Within r²SCAN+rVV10, La4MnCl5 (C2/m, monoclinic) is found to have an energy above the convex hull of 87 meV/atom, an atomisation energy per atom of 4.55 eV atom⁻¹, a density of states at the Fermi level of 0.16 per eV per atom, an unenhanced Sommerfeld coefficient γ of 3.7 mJ/(mol K²) and a density ρ of 5.01 g cm⁻³.